Simulation summary

phonons alone in PBEsol, at 300 K gives Sc3SiSe2 (C2/c) an electron mean free path at room temperature of 10.3 nm.